DFT results

[r²SCAN] CaMg(CO3)2 (R32): density = 2.81 g/cm³, energy above competing phases = 45 meV/atom, cohesive energy = 5.89 eV/atom; vs experiment: CaMg(CO3)2 (dolomite, R-3): density 2.85 g/cm³
[r²SCAN] orthorhombic Li₇Ca₂CuN₄ (Imm2): density = 2.33 g/cm³, energy above competing phases = 16 meV/atom, cohesive energy = 3.30 eV/atom
[r²SCAN+U] Fe4CrO8 (Cm): density = 4.58 g/cm³, energy above competing phases = 148 meV/atom
[r²SCAN] tetragonal SrBiCuS₃ (P4/nmm): density = 5.49 g/cm³, energy above competing phases = 77 meV/atom, cohesive energy = 3.80 eV/atom
[r²SCAN] tetragonal lithium orthoniobate (I4̄2m), without spin polarization: density = 3.26 g/cm³, cohesive energy = 5.40 eV/atom
[GGA-PBE] triclinic Re₃S₂I₃Br₂ (P1̄): density = 5.16 g/cm³, energy above competing phases = -56 meV/atom, cohesive energy = 4.05 eV/atom
[GGA-PBE] trigonal ordered Sc₀.₅Ga₀.₅N (P3m1): density = 4.50 g/cm³, energy above competing phases = 193 meV/atom, cohesive energy = 5.31 eV/atom
[r²SCAN+U] monoclinic hexavanadium tridecaoxide (C2/m): density = 3.92 g/cm³, energy above competing phases = -7 meV/atom, states at Fermi level = 0.10 per eV per atom; vs experiment: density 3.91 g/cm³
[r²SCAN] MoO2-type technetium dioxide: density = 6.67 g/cm³, energy above competing phases = -233 meV/atom, cohesive energy = 5.65 eV/atom; vs experiment: density 6.9 g/cm³
[r²SCAN+rVV10] HT-Li₃InBr₆: density = 4.16 g/cm³, energy above competing phases = 3 meV/atom, cohesive energy = 3.08 eV/atom
[r²SCAN] KMg2GaF6 (R3m): density = 3.55 g/cm³, energy above competing phases = 102 meV/atom, cohesive energy = 4.47 eV/atom
[r²SCAN+U] monoclinic CoVO₃(PO₄) (P2₁): density = 3.31 g/cm³, energy above competing phases = 162 meV/atom
[r²SCAN+U] trigonal LiInMo₃O₈ (P3m1): density = 6.23 g/cm³, energy above competing phases = 72 meV/atom
[r²SCAN] cubic CaHfF₆ (Fm3̄m): density = 3.59 g/cm³, cohesive energy = 5.85 eV/atom
[GGA-PBE] tetragonal Li₂CaTiO₄ (I4̄2m): density = 2.97 g/cm³, energy above competing phases = 2 meV/atom, cohesive energy = 5.58 eV/atom
[r²SCAN+U] Ni2InSbO6 (R3): density = 6.73 g/cm³, energy above competing phases = 3 meV/atom
[r²SCAN] hexagonal dipotassium disulfide (P6̄2m): density = 1.93 g/cm³, energy above competing phases = -41 meV/atom, cohesive energy = 3.01 eV/atom; vs experiment: density 1.973 g/cm³
[r²SCAN+D4] (PCl3)(P4O10) (R3): density = 2.08 g/cm³, energy above competing phases = 76 meV/atom
[r²SCAN] orthorhombic Ca₃Si₂B₁₂ (Cmmm): density = 2.55 g/cm³, energy above competing phases = 6 meV/atom, cohesive energy = 5.75 eV/atom, states at Fermi level = 0.10 per eV per atom
[r²SCAN] hexagonal Zr₅FeSb₃ (P6₃/mcm): density = 7.76 g/cm³, cohesive energy = 5.22 eV/atom, states at Fermi level = 0.56 per eV per atom
[r²SCAN] Sm3BiO7 (Amm2): density = 8.02 g/cm³, energy above competing phases = 29 meV/atom
[r²SCAN] tetragonal KReCl₄ (P4/mmm): density = 3.20 g/cm³, energy above competing phases = 37 meV/atom, cohesive energy = 3.61 eV/atom
[r²SCAN+rVV10] Bi2HgSe4 (C2/m): density = 7.81 g/cm³, energy above competing phases = -6 meV/atom, cohesive energy = 2.77 eV/atom
[GGA-PBEsol] tetragonal Sr₅PdCd₄ (P4/m): density = 5.53 g/cm³, states at Fermi level = 0.70 per eV per atom